Computed values

Fe<sub>2</sub>O<sub>3</sub> [C2/m, No. 12], element: Fe by harmonic phonons (r2SCAN+U, with PBEsol+U's Born charges) => ratio of upper to lower edge of the lowest phonon band gap (r2SCAN+U, 1 if no gap) 1.04, r2SCAN+U ZPE 68.1 meV/atom, phonon entropy at 298 K calculated with r²SCAN+U 89.0 J/(mol K), vibrational heat capacity C<sub>v</sub> at 298 K from r2SCAN+U harmonic phonons 94.5 J/(mol K), phonon band centre of Fe (r2SCAN with a Hubbard U correction) 256 1/cm, average force constant of iron (r²SCAN+U) 280 N/m; vs experiment: Fe2O3 (haematite, R-3c): heat capacity = 103.85 J/(mol K) (298 K); Fe2O3 (α, R-3c): standard entropy = 87.4 J/(mol K) (298 K)
Hf<sub>3</sub>VN<sub>4</sub> [P-6m2, No. 187] by PBEsol+DMFT => Sommerfeld constant 15.920 mJ/(mol K²)